Compound  Symmetry  System  experiment  Functional  Remark  Result
Hf4C2AsTe  P-6m2  (11-20) surface, 6.9 Å film  -  r²SCAN  -  N(E) within ~0.2 eV of E_F 0.463 states/eV per atom
C9H5ClN2OS  P-1  -  -  r2SCAN+rVV10  -  N 2p electron count per atom (filled states) 3.6; centre of gravity of the occupied N 2p states with respect to the top of the valence band -3.75 eV; S 3p electron count per atom (filled states) 3.8; centre of gravity of the occupied S 3p states with respect to the top of the valence band -3.55 eV; Cl 3p electron count per atom (filled states) 5.1; centre of gravity of the occupied Cl 3p states with respect to the top of the valence band -3.14 eV
Au16Pd40Ta8Si  Pmmm  without spin polarization  -  r²SCAN  -  volume 16 A^3/atom
BiGaO3  P21/m  -  -  r²SCAN  -  ρ_calc 8.16 g/cm3; decomposition energy (negative if stable) 71 meV per atom; cohesive energy E_c 4.36 eV per atom
CuAu5  Pmmm  -  -  r²SCAN  -  ρ_calc 17.54 g/cm3; average nearest-neighbour interatomic distance 2.771 Å; a 2.870 Å; cell length b 2.952 Å; unit cell dimension c 11.72 Å; average of the 12 shortest interatomic distances from the Au site 2.887 Å
Ti2Co21B6  Fm-3m  -  -  r²SCAN  -  μ_0M_s 1.06 T; Fermi-level spin polarization -47 %
AlZr3  Pm-3m  -  density 5.971 g/cm³ (X-ray density)  r²SCAN  -  ρ_calc 5.95 g/cm3; decomposition energy (negative if stable) -11 meV per atom; cohesive energy E_c 5.48 eV per atom; total density of states (TDOS) at E_F 0.68 per eV per atom
NbInB2O6  Pmn21  hole carriers  -  HSE06 + SOC  -  thermoelectric power at 900 K and a carrier density of 1e+18 cm⁻³ 734 μV K⁻¹; thermoelectric power at 900 K and a carrier density of 1e+19 cm⁻³ 536 μV K⁻¹; thermoelectric power at 900 K and a carrier density of 1e+20 cm⁻³ 339 μV K⁻¹; thermoelectric power at 900 K and a carrier density of 1e+21 cm⁻³ 153 μV K⁻¹
ZrO2  Pca21  Si_Zr  -  r2SCAN with HSE06 band edges  further charges may be stable  E_ZPL (electron capture, initial charge +2) 4.36 eV; configuration-coordinate crossing-point barrier for electron capture by the +2 charge state 0.04 eV
Al3IrRe2Ge2  P4mm  -  -  r²SCAN  the magnetic order is undecided  largest site-resolved magnetic moment 0.11 μ_B; μ_0M_s 0.01 T; modulus of the electron spin polarization P(E_F) 13 %; energy advantage of parallel spin alignment over the best alternative arrangement 0.0 meV per magnetic atom
Ga4GeSb2Se  I-42m  -  -  r2SCAN+rVV10  -  elastic constant C11 89.4 GPa; elastic constant C12 42.6 GPa; elastic constant C13 41.1 GPa; elastic constant C33 90.8 GPa; elastic constant C44 43.6 GPa; elastic constant C66 45.2 GPa
CaPt8P2  C2/m  -  -  r²SCAN  -  bulk elastic modulus 196 GPa
CdAg2GeSeTe3  Cm  -  -  r²SCAN  -  lowest zone-center optical phonon frequency (negative if imaginary) 27.50 1/cm
Sn2Pb2CGe3  Pmm2  -  -  PBEsol  without LO-TO splitting  top zone-centre optical mode 391 1/cm
Sn4Ag3  R-3m  with the lattice vectors of Ag3Al4  -  r²SCAN  doubtful: the k-mesh, or the interpolation on it, may be too coarse  N(E) within ~0.2 eV of E_F 0.301 states/eV per atom
NaInGeF6  P312  -  -  HSE06+BSE  -  lowest direct exciton binding energy 1.022 eV; excitation energy of the lowest-lying bright excitonic state 3.978 eV; refractive index n at 589 nm with electron-hole interaction 1.757